Calculated properties

DFT-r2SCAN predicts that C14 ZrAl2 [P6_3/mmc, No. 194] has a second-order elastic constant C11 of 261 GPa, a second-order elastic constant C12 of 49.5 GPa, a second-order elastic constant C13 of 59.1 GPa, a second-order elastic constant C33 of 239 GPa and a second-order elastic constant C44 of 96.7 GPa.
DFT-r2SCAN gives SrPbCdO2Br2 [Cm, No. 8] a second-order elastic constant C46 of 0.5 GPa.
r2SCAN+rVV10 predicts that C16H14N2OS [P2_1, No. 4] has a second-order elastic constant C44 of 4.0 GPa, a second-order elastic constant C55 of 2.6 GPa, a second-order elastic constant C66 of 6.9 GPa, a second-order elastic constant C15 of 0.3 GPa, a second-order elastic constant C25 of 0.8 GPa and a second-order elastic constant C35 of -1.3 GPa.
DFT-r2SCAN predicts that V6Zn2C [P-62m] has a second-order elastic constant C11 of 255 GPa, a second-order elastic constant C12 of 142 GPa, a second-order elastic constant C13 of 115 GPa, a second-order elastic constant C33 of 348 GPa and a second-order elastic constant C44 of 115 GPa.
DFT-r2SCAN predicts that TaNb2Ru [F-43m, No. 216] has a second-order elastic constant C11 of 395 GPa, a second-order elastic constant C12 of 140 GPa and a second-order elastic constant C44 of 74.0 GPa.
DFT-r2SCAN gives Mn3RhAs4 [P2/m, No. 10] a second-order elastic constant C11 of 143 GPa, a second-order elastic constant C12 of 61.4 GPa, a second-order elastic constant C13 of 61.2 GPa, a second-order elastic constant C22 of 147 GPa, a second-order elastic constant C23 of 71.5 GPa and a second-order elastic constant C33 of 135 GPa.
r2SCAN+rVV10 predicts that Zn(NO3)2·2H2O [P21/c] has a second-order elastic constant C44 of 25.0 GPa, a second-order elastic constant C55 of 23.7 GPa, a second-order elastic constant C66 of 14.5 GPa, a second-order elastic constant C15 of -4.7 GPa, a second-order elastic constant C25 of 1.6 GPa and a second-order elastic constant C35 of -3.9 GPa.
r2SCAN+rVV10 predicts that Sn3Se3S [P21/m] has a second-order elastic constant C44 of 20.7 GPa, a second-order elastic constant C55 of 13.1 GPa, a second-order elastic constant C66 of 29.7 GPa, a second-order elastic constant C15 of -6.0 GPa, a second-order elastic constant C25 of -4.8 GPa and a second-order elastic constant C35 of -0.6 GPa.
DFT-r2SCAN predicts that LiMg2Tl [Fm-3m] has a second-order elastic constant C11 of 51.3 GPa, a second-order elastic constant C12 of 33.3 GPa and a second-order elastic constant C44 of 35.9 GPa.
r2SCAN+rVV10 predicts that ZrS2 [P6_3mc, No. 186] has a second-order elastic constant C11 of 140 GPa, a second-order elastic constant C12 of 29.1 GPa, a second-order elastic constant C13 of 9.4 GPa, a second-order elastic constant C33 of 34.0 GPa and a second-order elastic constant C44 of 6.6 GPa.
DFT-r2SCAN predicts that Ga2Al2Sb2O9 [Pbam, No. 55] has a second-order elastic constant C44 of 83.8 GPa, a second-order elastic constant C55 of 61.8 GPa and a second-order elastic constant C66 of 90.0 GPa.
DFT-r2SCAN gives K2NdP5O15 [Cc, No. 9] a second-order elastic constant C46 of -0.3 GPa.